First-principles data

When Sc2SiBSe [P-6m2] is calculated with r2SCAN, harmonic, the upper-to-lower edge frequency ratio of the lowest phonon band gap (r2SCAN, 1 if no gap) is 1.24, the ZPVE (r²SCAN) is 54.8 meV/atom and the entropy of lattice vibrations at 298 K at the r2SCAN level is 108.5 J/(mol K). We ran r2SCAN+rVV10, harmonic on CuZn2AlTe4 [I-42m, tetragonal] and found that its upper-to-lower edge frequency ratio of the lowest phonon band gap (r2SCAN, 1 if no gap) is 1.05, its ZPVE (r²SCAN) is 26.9 meV/atom and its entropy of lattice vibrations at 298 K at the r2SCAN level is 310.4 J/(mol K). When Zr2WN2 [P4/nmm, tetragonal] is calculated with r2SCAN, harmonic, the upper-to-lower edge frequency ratio of the lowest phonon band gap (r2SCAN, 1 if no gap) is 1.64, the ZPVE (r²SCAN) is 58.4 meV/atom and the entropy of lattice vibrations at 298 K at the r2SCAN level is 105.5 J/(mol K). We ran r2SCAN, harmonic on LiErS2 [R-3m, rhombohedral] (element: Li) and found that its upper-to-lower edge frequency ratio of the lowest phonon band gap (r2SCAN, 1 if no gap) is 1, its ZPVE (r²SCAN) is 35.9 meV/atom, its entropy of lattice vibrations at 298 K at the r2SCAN level is 121.2 J/(mol K), its lithium phonon band centre ωav (r2SCAN) is 197 cm-1, its Li-sublattice mean force constant at the r2SCAN level is 16.9 N/m and its r2SCAN rms vibrational amplitude of Li per Cartesian direction at 0 K is 0.1148 Å. We ran r2SCAN, harmonic on BaCu2SnS4 [P3121, trigonal] and found that its upper-to-lower edge frequency ratio of the lowest phonon band gap (r2SCAN, 1 if no gap) is 1.09, its ZPVE (r²SCAN) is 32.3 meV/atom and its entropy of lattice vibrations at 298 K at the r2SCAN level is 278.4 J/(mol K). We ran r2SCAN, harmonic on Hf5Si3 [P63/mcm, hexagonal] and found that its upper-to-lower edge frequency ratio of the lowest phonon band gap (r2SCAN, 1 if no gap) is 1.07, its ZPVE (r²SCAN) is 36.1 meV/atom and its entropy of lattice vibrations at 298 K at the r2SCAN level is 251.2 J/(mol K). When Hf26Nb2Mo4C19N13 [P4/mmm] is calculated with r2SCAN, harmonic, the upper-to-lower edge frequency ratio of the lowest phonon band gap (r2SCAN, 1 if no gap) is 1.18, the ZPVE (r²SCAN) is 66.8 meV/atom and the entropy of lattice vibrations at 298 K at the r2SCAN level is 1286 J/(mol K). We ran r2SCAN, harmonic on YZrPd6 [Fm-3m, cubic] and found that its upper-to-lower edge frequency ratio of the lowest phonon band gap (r2SCAN, 1 if no gap) is 1, its ZPVE (r²SCAN) is 25.8 meV/atom and its entropy of lattice vibrations at 298 K at the r2SCAN level is 292.0 J/(mol K). When NiAs-type MgSe [P63/mmc, hexagonal] is calculated with r2SCAN, harmonic, the upper-to-lower edge frequency ratio of the lowest phonon band gap (r2SCAN, 1 if no gap) is 1, the ZPVE (r²SCAN) is 32.4 meV/atom and the entropy of lattice vibrations at 298 K at the r2SCAN level is 63.8 J/(mol K). When MgSe (phase not stated) is measured, the standard entropy is 62.8 J/(mol K) (298 K). When BaC2 [R-3m, rhombohedral] is calculated with r2SCAN, harmonic, the upper-to-lower edge frequency ratio of the lowest phonon band gap (r2SCAN, 1 if no gap) is 1.18, the ZPVE (r²SCAN) is 67.8 meV/atom and the entropy of lattice vibrations at 298 K at the r2SCAN level is 90.9 J/(mol K). Measurements on BaC2 (I4/mmm) find a standard entropy of 87.9 J/(mol K) (298.15 K). When ScNiGe [Pnma, orthorhombic] is calculated with r2SCAN, harmonic, the upper-to-lower edge frequency ratio of the lowest phonon band gap (r2SCAN, 1 if no gap) is 1, the ZPVE (r²SCAN) is 34.3 meV/atom and the entropy of lattice vibrations at 298 K at the r2SCAN level is 90.9 J/(mol K). When Hf3GeC2 [P63/mmc, hexagonal] is calculated with r2SCAN, harmonic, the upper-to-lower edge frequency ratio of the lowest phonon band gap (r2SCAN, 1 if no gap) is 1.08, the ZPVE (r²SCAN) is 54.5 meV/atom and the entropy of lattice vibrations at 298 K at the r2SCAN level is 151.2 J/(mol K). We ran r2SCAN, harmonic on Cu8Si [Fm-3m, cubic] and found that its upper-to-lower edge frequency ratio of the lowest phonon band gap (r2SCAN, 1 if no gap) is 1, its ZPVE (r²SCAN) is 32.7 meV/atom and its entropy of lattice vibrations at 298 K at the r2SCAN level is 283.5 J/(mol K). We ran harmonic phonons (r2SCAN, with PBEsol+U's Born charges) on Cs2NiCl5 [P4/mmm, tetragonal] and found that its upper-to-lower edge frequency ratio of the lowest phonon band gap (r2SCAN, 1 if no gap) is 1.1, its ZPVE (r²SCAN) is 26.4 meV/atom, its entropy of lattice vibrations at 298 K at the r2SCAN level is 324.0 J/(mol K) and its harmonic vibrational heat capacity at 298 K calculated with r2SCAN is 189.6 J/(mol K). We ran harmonic phonons (r2SCAN, with PBEsol+U's Born charges) on Li2NiGeO4 [P2/c, monoclinic] and found that its upper-to-lower edge frequency ratio of the lowest phonon band gap (r2SCAN, 1 if no gap) is 1, its ZPVE (r²SCAN) is 71.1 meV/atom, its entropy of lattice vibrations at 298 K at the r2SCAN level is 124.8 J/(mol K), its harmonic vibrational heat capacity at 298 K calculated with r2SCAN is 148.8 J/(mol K) and its harmonic ρc_v(298 K) from r2SCAN is 3.57 MJ/(m³·K). When Sc2MoO6 [P321, trigonal] is calculated with r2SCAN, harmonic, the upper-to-lower edge frequency ratio of the lowest phonon band gap (r2SCAN, 1 if no gap) is 1.01, the ZPVE (r²SCAN) is 70.0 meV/atom and the entropy of lattice vibrations at 298 K at the r2SCAN level is 158.4 J/(mol K). We ran r2SCAN, harmonic on CuBe2BS4 [I-42m] and found that its upper-to-lower edge frequency ratio of the lowest phonon band gap (r2SCAN, 1 if no gap) is 1.09, its ZPVE (r²SCAN) is 69.8 meV/atom and its entropy of lattice vibrations at 298 K at the r2SCAN level is 139.2 J/(mol K). When ScNiH4 [Cmc21, orthorhombic] is calculated with r2SCAN, harmonic, the upper-to-lower edge frequency ratio of the lowest phonon band gap (r2SCAN, 1 if no gap) is 1.45, the ZPVE (r²SCAN) is 142.3 meV/atom and the entropy of lattice vibrations at 298 K at the r2SCAN level is 71.4 J/(mol K). When LuBi3O6 [R-3, rhombohedral] is calculated with r2SCAN, harmonic, the upper-to-lower edge frequency ratio of the lowest phonon band gap (r2SCAN, 1 if no gap) is 1.1, the ZPVE (r²SCAN) is 48.8 meV/atom and the entropy of lattice vibrations at 298 K at the r2SCAN level is 289 J/(mol K). When Na3LiBe2F8 [C2/c, monoclinic] is calculated with r2SCAN, harmonic, the upper-to-lower edge frequency ratio of the lowest phonon band gap (r2SCAN, 1 if no gap) is 1.05, the ZPVE (r²SCAN) is 62.5 meV/atom and the entropy of lattice vibrations at 298 K at the r2SCAN level is 316 J/(mol K). We ran r2SCAN, harmonic on PrNi2B2C [I4/mmm, tetragonal] (element: Ni) and found that its upper-to-lower edge frequency ratio of the lowest phonon band gap (r2SCAN, 1 if no gap) is 1.25, its ZPVE (r²SCAN) is 68.3 meV/atom, its entropy of lattice vibrations at 298 K at the r2SCAN level is 124.2 J/(mol K), its nickel phonon band centre ωav (r2SCAN) is 197 cm-1, its Ni-sublattice mean force constant at the r2SCAN level is 148 N/m and its r2SCAN rms vibrational amplitude of Ni per Cartesian direction at 0 K is 0.0404 Å. When Si3P4 [I-42m, tetragonal] is calculated with r2SCAN, harmonic, the upper-to-lower edge frequency ratio of the lowest phonon band gap (r2SCAN, 1 if no gap) is 1.05, the ZPVE (r²SCAN) is 59.0 meV/atom and the entropy of lattice vibrations at 298 K at the r2SCAN level is 140.7 J/(mol K). We ran r2SCAN, harmonic on Rb2UWSb2O12 [C2/m, monoclinic] (element: Rb) and found that its upper-to-lower edge frequency ratio of the lowest phonon band gap (r2SCAN, 1 if no gap) is 1.02, its ZPVE (r²SCAN) is 62.3 meV/atom, its entropy of lattice vibrations at 298 K at the r2SCAN level is 446 J/(mol K), its rubidium phonon band centre ωav (r2SCAN) is 40 cm-1, its Rb-sublattice mean force constant at the r2SCAN level is 11 N/m and its r2SCAN rms vibrational amplitude of Rb per Cartesian direction at 0 K is 0.0753 Å. When Ca4Al6O12Te [I-43m] is calculated with r2SCAN, harmonic, the upper-to-lower edge frequency ratio of the lowest phonon band gap (r2SCAN, 1 if no gap) is 1.09, the ZPVE (r²SCAN) is 77.0 meV/atom and the entropy of lattice vibrations at 298 K at the r2SCAN level is 444 J/(mol K).